compound & space group & theory & result \\
\hline
C$_{25}$H$_{27}$N$_{3}$O$_{4}$ & No. 1 & r²SCAN+rVV10 & C 2p electron count per atom (filled states) 2.8; C 2p-band center vs. VBM (occupied states) -4.39 eV; H 1s electron count per atom (filled states) 0.7; H 1s-band center vs. VBM (occupied states) -5.20 eV; O 2p electron count per atom (filled states) 4.5; O 2p-band center vs. VBM (occupied states) -3.39 eV \\
SrAg2 & Imma & r2SCAN & Ag 4d electron count per atom (filled states) 9.9; Ag 4d-band center vs. E$_{F}$ (occupied states) -4.94 eV \\
Sc$_{4}$MgRh$_{3}$ & No. 123 & r2SCAN & Sc 3d electron count per atom (filled states) 1.9; Sc 3d-band center vs. E$_{F}$ (occupied states) -2.19 eV; Rh 4d electron count per atom (filled states) 8.4; Rh 4d-band center vs. E$_{F}$ (occupied states) -2.79 eV \\
C11H16BrClNOPt & P-1 & r²SCAN+rVV10 & N 2p electron count per atom (filled states) 3.5; N 2p-band center vs. VBM (occupied states) -5.86 eV; H 1s electron count per atom (filled states) 0.7; H 1s-band center vs. VBM (occupied states) -5.43 eV; Pt 5d electron count per atom (filled states) 8.6; Pt 5d-band center vs. VBM (occupied states) -1.82 eV \\
ordered Sr$_{1.5}$Ca$_{3.5}$Pd$_{2}$ & No. 12 & r2SCAN & Pd 4d electron count per atom (filled states) 9.7; Pd 4d-band center vs. E$_{F}$ (occupied states) -2.80 eV \\
SrTiTeO$_{6}$ & No. 149 & r2SCAN & Ti 3d electron count per atom (filled states) 1.9; Ti 3d-band center vs. VBM (occupied states) -2.55 eV; Te 5s electron count per atom (filled states) 0.7; Te 5s-band center vs. VBM (occupied states) -8.50 eV; Te 5p electron count per atom (filled states) 1.2; Te 5p-band center vs. VBM (occupied states) -4.75 eV \\
CH7NO & Pbca & r²SCAN+rVV10 & C 2p electron count per atom (filled states) 3.0; C 2p-band center vs. VBM (occupied states) -4.62 eV; H 1s electron count per atom (filled states) 0.6; H 1s-band center vs. VBM (occupied states) -5.53 eV; O 2p electron count per atom (filled states) 4.9; O 2p-band center vs. VBM (occupied states) -3.07 eV \\
CrPd$_{2}$Pt$_{8}$ & No. 12 & r2SCAN & Cr 3d electron count per atom (filled states) 4.8; Cr 3d-band center vs. E$_{F}$ (occupied states) -2.26 eV; Pd 4d electron count per atom (filled states) 9.3; Pd 4d-band center vs. E$_{F}$ (occupied states) -2.77 eV; Pt 5d electron count per atom (filled states) 8.9; Pt 5d-band center vs. E$_{F}$ (occupied states) -3.45 eV \\
Yb$_{2}$RuH$_{6}$ & No. 225 & r2SCAN & Yb 5d electron count per atom (filled states) 1.5; Yb 5d-band center vs. E$_{F}$ (occupied states) -5.49 eV; Yb 4f electron count per atom (filled states) 13.8; Yb 4f-band center vs. E$_{F}$ (occupied states) -0.17 eV; Ru 4d electron count per atom (filled states) 7.5; Ru 4d-band center vs. E$_{F}$ (occupied states) -3.97 eV \\
La$_{2}$CoGa$_{6}$ & No. 225 & r2SCAN & Ga 4s electron count per atom (filled states) 1.1; Ga 4s-band center vs. E$_{F}$ (occupied states) -6.03 eV; Ga 4p electron count per atom (filled states) 2.0; Ga 4p-band center vs. E$_{F}$ (occupied states) -2.94 eV \\
K$_{2}$TaO$_{3}$F & No. 107 & r2SCAN & K 3p electron count per atom (filled states) 6.0; K 3p-band center vs. VBM (occupied states) -11.91 eV; Ta 5d electron count per atom (filled states) 2.4; Ta 5d-band center vs. VBM (occupied states) -3.62 eV; O 2p electron count per atom (filled states) 5.0; O 2p-band center vs. VBM (occupied states) -2.21 eV \\
AgIn$_{12}$Bi$_{3}$ & No. 123 & r2SCAN & Bi 6s electron count per atom (filled states) 1.8; Bi 6s-band center vs. E$_{F}$ (occupied states) -10.65 eV; Bi 6p electron count per atom (filled states) 3.1; Bi 6p-band center vs. E$_{F}$ (occupied states) -2.62 eV \\
Sc$_{8}$NSe$_{3}$S$_{3}$ & No. 166 & r2SCAN & S 3p electron count per atom (filled states) 4.7; S 3p-band center vs. E$_{F}$ (occupied states) -5.69 eV \\
InPuVCl6 & P-31c & r²SCAN+U & In 5s electron count per atom (filled states) 1.9; In 5s-band center vs. VBM (occupied states) -2.54 eV; In 5p electron count per atom (filled states) 0.6; Pu 6d electron count per atom (filled states) 1.7; Pu 5f electron count per atom (filled states) 5.2; Pu 5f-band center vs. VBM (occupied states) -1.10 eV \\
ReBr4 & C2/m & r²SCAN+rVV10 & Re 5d electron count per atom (filled states) 5.4; Re 5d-band center vs. VBM (occupied states) -3.25 eV; Br 4p electron count per atom (filled states) 5.2; Br 4p-band center vs. VBM (occupied states) -3.03 eV \\
NaLa$_{2}$AlS$_{5}$ & No. 36 & r2SCAN & La 5d electron count per atom (filled states) 1.7; La 4f electron count per atom (filled states) 0.2; La 4f-band center vs. VBM (occupied states) -1.37 eV; Al 3p electron count per atom (filled states) 1.6; S 3p electron count per atom (filled states) 4.8; S 3p-band center vs. VBM (occupied states) -1.96 eV \\